Within r²SCAN, Ti2Cr3Fe (R-3m) is found to have a free-carrier plasma frequency of 3.81 eV, a root-mean-square Fermi velocity of 3.61 ×10⁵ m/s, a resistivity–mean free path product (ρλ) of 12.9 ×10⁻¹⁶ Ω m², a lowest plasma frequency ωp of 3.40 eV, a highest plasma frequency ωp in any direction of 4.01 eV and a ρ × λ (best axis) of 11.8 ×10⁻¹⁶ Ω m².
tetragonal Sr-Sc-Zn-Sn compound Sr₂ScZn₃Sn₄ (#115) was studied in r²SCAN, where its free-carrier plasma frequency equals 4.39 eV, its root-mean-square Fermi velocity equals 7.32 ×10⁵ m/s, its resistivity–mean free path product (ρλ) equals 24.4 ×10⁻¹⁶ Ω m², its lowest plasma frequency ωp equals 1.32 eV, its highest plasma frequency ωp in any direction equals 5.29 eV and its ρ × λ (best axis) equals 17.7 ×10⁻¹⁶ Ω m².
Within r²SCAN, Co2CrAl (Fm-3m) is found to have a free-carrier plasma frequency of 2.87 eV, a root-mean-square Fermi velocity of 2.63 ×10⁵ m/s, a resistivity–mean free path product (ρλ) of 16.8 ×10⁻¹⁶ Ω m² and a degree of spin polarization of the current of 100 %.
tetragonal Mg-Rh-Sn compound MgRhSn (#129) was studied in r²SCAN, where its free-carrier plasma frequency equals 4.59 eV, its root-mean-square Fermi velocity equals 5.51 ×10⁵ m/s, its resistivity–mean free path product (ρλ) equals 14.2 ×10⁻¹⁶ Ω m², its lowest plasma frequency ωp equals 4.43 eV, its highest plasma frequency ωp in any direction equals 4.67 eV and its ρ × λ (best axis) equals 13.8 ×10⁻¹⁶ Ω m².